| Crystal | Symmetry | Functional | Volume of the conventional unit cell (9 atoms) [Å³] |
|---|---|---|---|
| ZrTaSnSe6 | P3m1 | r²SCAN+rVV10 | 221.6 |